Calculated properties

Crystal, Symmetry, Theory, Result
nadorite (PbSbO2Cl), -, r2SCAN, Cl quadrupolar coupling constant CQ (absolute value) 1.31 MHz; highest Cl NQR frequency 0.708 MHz
Al1 C2 Cr4 Zn1, #187, r2SCAN, Al quadrupolar coupling constant CQ (absolute value) 11.8 MHz; highest Al NQR frequency 3.53 MHz; EFG Vzz (C) 0.53 ×10²¹ V/m²; asymmetry parameter of the electric field gradient at C 0.26
Ti6ZnBi, P-6m2, r2SCAN, Bi quadrupolar coupling constant CQ (absolute value) 48.3 MHz; highest Bi NQR frequency 8.06 MHz
Sr2BN2Br, R-3m, r2SCAN, B quadrupolar coupling constant CQ (absolute value) 3.48 MHz; highest B NQR frequency 1.74 MHz; EFG Vzz (N) -0.53 ×10²¹ V/m²; asymmetry parameter of the electric field gradient at N 0.00; N quadrupolar coupling constant CQ (absolute value) 0.262 MHz; highest N NQR frequency 0.196 MHz
Ag2 Cs1 I4 Rb1, #23, r²SCAN+rVV10, I quadrupolar coupling constant CQ (absolute value) 583 MHz; highest I NQR frequency 174 MHz
Ba1 K2 Mo2 O8, #166, r2SCAN, Ba quadrupolar coupling constant CQ (absolute value) 122 MHz; highest Ba NQR frequency 61.1 MHz; EFG Vzz (Mo) 2.30 ×10²¹ V/m²; asymmetry parameter of the electric field gradient at Mo 0.00; Mo quadrupolar coupling constant CQ (absolute value) 1.22 MHz; highest Mo NQR frequency 0.367 MHz
Au2 Mg1 Sr2, #127, r2SCAN, Mg quadrupolar coupling constant CQ (absolute value) 3.76 MHz; highest Mg NQR frequency 1.13 MHz
SrCa2I6, C2/m, r²SCAN+rVV10, Ca quadrupolar coupling constant CQ (absolute value) 0.312 MHz; highest Ca NQR frequency 0.067 MHz
Ga1 Pd1 Yb1, #62, r2SCAN, Ga quadrupolar coupling constant CQ (absolute value) 21.0 MHz; highest Ga NQR frequency 11.1 MHz
Ga1 Sc1 Zn2, #123, r2SCAN, Zn quadrupolar coupling constant CQ (absolute value) 7.55 MHz; highest Zn NQR frequency 2.26 MHz; EFG Vzz (Ga) 7.16 ×10²¹ V/m²; asymmetry parameter of the electric field gradient at Ga 0.00; Ga quadrupolar coupling constant CQ (absolute value) 29.6 MHz; highest Ga NQR frequency 14.8 MHz
Rh3CuIn4, I4/mmm, r2SCAN, In quadrupolar coupling constant CQ (absolute value) 115 MHz; highest In NQR frequency 19.0 MHz
Ga2 Mn1 Ti2, #127, r2SCAN, Mn quadrupolar coupling constant CQ (absolute value) 22.2 MHz; highest Mn NQR frequency 6.66 MHz; EFG Vzz (Ga) 1.70 ×10²¹ V/m²; asymmetry parameter of the electric field gradient at Ga 0.66; Ga quadrupolar coupling constant CQ (absolute value) 7.04 MHz; highest Ga NQR frequency 3.76 MHz
Ca2Rh4SbAs3, P-4m2, r2SCAN, Sb quadrupolar coupling constant CQ (absolute value) 272 MHz; highest Sb NQR frequency 81.7 MHz
Ba2 Ni1 O12 Te3, #166, r²SCAN+U, Ni quadrupolar coupling constant CQ (absolute value) 4.33 MHz; highest Ni NQR frequency 2.17 MHz; EFG Vzz (Te) -28.4 ×10²¹ V/m²; asymmetry parameter of the electric field gradient at Te 0.07
Mg1 Sn1 Sr1, #189, r2SCAN, Mg quadrupolar coupling constant CQ (absolute value) 2.90 MHz; highest Mg NQR frequency 0.771 MHz
CaZnOS (calcium zinc oxysulfide), #29, r2SCAN, Zn quadrupolar coupling constant CQ (absolute value) 16.5 MHz; highest Zn NQR frequency 4.87 MHz; EFG Vzz (O) -5.04 ×10²¹ V/m²; asymmetry parameter of the electric field gradient at O 0.35; O quadrupolar coupling constant CQ (absolute value) 3.12 MHz; highest O NQR frequency 0.915 MHz
BaSrCuO3, C2/m, r²SCAN+U, Sr quadrupolar coupling constant CQ (absolute value) 8.12 MHz; highest Sr NQR frequency 1.34 MHz; EFG Vzz (Cu) 2.12 ×10²¹ V/m²; asymmetry parameter of the electric field gradient at Cu 0.70; Cu quadrupolar coupling constant CQ (absolute value) 11.3 MHz; highest Cu NQR frequency 6.09 MHz
Al3 Ir2 Ni1 Sc2 Zr1, #38, r2SCAN, Zr quadrupolar coupling constant CQ (absolute value) 22.0 MHz; highest Zr NQR frequency 5.85 MHz; EFG Vzz (Ni) 2.34 ×10²¹ V/m²; asymmetry parameter of the electric field gradient at Ni 0.00; Ni quadrupolar coupling constant CQ (absolute value) 9.18 MHz; highest Ni NQR frequency 4.59 MHz
In1 Pt1 Sc2, #123, r2SCAN, In quadrupolar coupling constant CQ (absolute value) 113 MHz; highest In NQR frequency 18.9 MHz
Bi2 I1 La1 O4, #123, r2SCAN, Bi quadrupolar coupling constant CQ (absolute value) 161 MHz; highest Bi NQR frequency 26.8 MHz; EFG Vzz (O) 7.92 ×10²¹ V/m²; asymmetry parameter of the electric field gradient at O 0.78; O quadrupolar coupling constant CQ (absolute value) 4.90 MHz; highest O NQR frequency 1.34 MHz
Al1 Au1 Ga1, #131, r2SCAN, Al quadrupolar coupling constant CQ (absolute value) 2.42 MHz; highest Al NQR frequency 0.727 MHz
LaNiZn2Ga, Imm2, r2SCAN, Ni quadrupolar coupling constant CQ (absolute value) 3.65 MHz; highest Ni NQR frequency 2.09 MHz; EFG Vzz (Ga) 4.66 ×10²¹ V/m²; asymmetry parameter of the electric field gradient at Ga 0.35; Ga quadrupolar coupling constant CQ (absolute value) 19.2 MHz; highest Ga NQR frequency 9.82 MHz
Ga1 Ti1 V4, #65, r2SCAN, Ga quadrupolar coupling constant CQ (absolute value) 5.86 MHz; highest Ga NQR frequency 2.93 MHz
As1 Ge2 Pd8, #12, r2SCAN, As quadrupolar coupling constant CQ (absolute value) 15.8 MHz; highest As NQR frequency 8.51 MHz